r²SCAN run on Sc2Co5SnB2 (P4/mbm) finished: Co-site μ_spin magnitude (incl. SOC) = 0.56 Bohr magnetons, total spin magnetization with SOC = 0.64 μB per formula unit
r²SCAN run on monoclinic AmO6Ra5 (C2/m) finished: Am-site μ_spin magnitude (incl. SOC) = 5.73 Bohr magnetons
r²SCAN run on orthorhombic BiTiZr (Cmcm) finished: Ti-site μ_spin magnitude (incl. SOC) = 0.67 Bohr magnetons, total spin magnetization with SOC = 0.95 μB per formula unit
r²SCAN+U+rVV10 run on monoclinic Cl5FeRbTl (C2/c) finished: Fe-site μ_spin magnitude (incl. SOC) = 3.88 Bohr magnetons
r²SCAN run on tetragonal IrSi2TcYb (I-4m2) finished: Yb-site μ_spin magnitude (incl. SOC) = 0.19 Bohr magnetons
r²SCAN run on orthorhombic Fe6PdPt5 (Immm) finished: Fe-site μ_spin magnitude (incl. SOC) = 3.27 Bohr magnetons, Pd-site μ_spin magnitude (incl. SOC) = 0.35 Bohr magnetons, Pt-site μ_spin magnitude (incl. SOC) = 0.41 Bohr magnetons, total spin magnetization with SOC = 21.23 μB per formula unit
r²SCAN+rVV10 run on monoclinic Cs3La2PuS6 (C2/m) finished: Pu-site μ_spin magnitude (incl. SOC) = 4.57 Bohr magnetons, total spin magnetization with SOC = 4.85 μB per formula unit
r²SCAN+rVV10 run on hexagonal Se4TaW (P-6m2) finished: Ta-site μ_spin magnitude (incl. SOC) = 0.30 Bohr magnetons, total spin magnetization with SOC = 0.61 μB per formula unit
r²SCAN+rVV10 run on monoclinic PuScSe4Tl2 (P2/m) finished: Pu-site μ_spin magnitude (incl. SOC) = 4.62 Bohr magnetons
r²SCAN+U run on monoclinic BaCu2O10PtSr2Y2 (Cm) finished: Cu-site μ_spin magnitude (incl. SOC) = 0.64 Bohr magnetons
r²SCAN run on rhombohedral Cr4SbSe8 (R-3m) finished: Se-site μ_spin magnitude (incl. SOC) = 0.17 Bohr magnetons, total spin magnetization with SOC = 11.17 μB per formula unit
r²SCAN+U+rVV10 run on orthorhombic I8K5V (Cmmm) finished: V-site μ_spin magnitude (incl. SOC) = 2.05 Bohr magnetons, total spin magnetization with SOC = 2.01 μB per formula unit
r²SCAN+rVV10 run on RbEuSb (P4/nmm) finished: Eu-site μ_spin magnitude (incl. SOC) = 6.88 Bohr magnetons, total spin magnetization with SOC = 6.98 μB per formula unit
r²SCAN run on tetragonal InIrTi2 (P4/mmm) finished: Ti-site μ_spin magnitude (incl. SOC) = 0.56 Bohr magnetons
r²SCAN run on cubic Ba4O12Pu3Y (Im-3m) finished: Pu-site μ_spin magnitude (incl. SOC) = 3.11 Bohr magnetons
r²SCAN run on tetragonal FeIrNbRh (I-4m2) finished: Fe-site μ_spin magnitude (incl. SOC) = 3.06 Bohr magnetons
r²SCAN+U run on rhombohedral FeFrO8Se2 (R-3) finished: Fe-site μ_spin magnitude (incl. SOC) = 4.06 Bohr magnetons
r²SCAN+rVV10 run on rhombohedral AcPuSe2 (R-3m) finished: Pu-site μ_spin magnitude (incl. SOC) = 4.98 Bohr magnetons, total spin magnetization with SOC = 5.56 μB per formula unit
r²SCAN+rVV10 run on hexagonal Bi2CrY6 (P-62m) finished: Cr-site μ_spin magnitude (incl. SOC) = 3.61 Bohr magnetons, total spin magnetization with SOC = 0.81 μB per formula unit
r²SCAN+U run on monoclinic CrO12Pu3Tl2 (C2/m) finished: Cr-site μ_spin magnitude (incl. SOC) = 2.28 Bohr magnetons, O-site μ_spin magnitude (incl. SOC) = 0.10 Bohr magnetons, total spin magnetization with SOC = 7.81 μB per formula unit
r²SCAN run on tetragonal Cr3FeIr12 (P4/mmm) finished: Fe-site μ_spin magnitude (incl. SOC) = 3.20 Bohr magnetons, Ir-site μ_spin magnitude (incl. SOC) = 0.28 Bohr magnetons, total spin magnetization with SOC = 0.63 μB per formula unit
r²SCAN run on monoclinic Pd2Pt3Rh2 (C2/m) finished: Rh-site μ_spin magnitude (incl. SOC) = 0.82 Bohr magnetons, Pd-site μ_spin magnitude (incl. SOC) = 0.31 Bohr magnetons, Pt-site μ_spin magnitude (incl. SOC) = 0.30 Bohr magnetons, total spin magnetization with SOC = 3.07 μB per formula unit
r²SCAN+U run on trigonal HfNiO6Te (P-31c) finished: Ni-site μ_spin magnitude (incl. SOC) = 1.76 Bohr magnetons
r²SCAN+U run on tetragonal NpO10Pu4 (I4/m) finished: Np-site μ_spin magnitude (incl. SOC) = 2.54 Bohr magnetons, Pu-site μ_spin magnitude (incl. SOC) = 3.51 Bohr magnetons, total spin magnetization with SOC = 18.28 μB per formula unit